Calculations on ZrFeZn11 [C2/m] with r²SCAN yield a largest magnetic moment from the spin density integrated over an atomic sphere of 2.59 μ_B.

With r²SCAN, we obtain for Y2Co2In2C [C2/m] a largest magnetic moment from the spin density integrated over an atomic sphere of 1.08 μ_B.